Within r²SCAN, a (103) slab of KCuSn3 intermetallic (I4mm) is found to have an adsorption energy of whole CH4 in r2SCAN of -0.14 eV.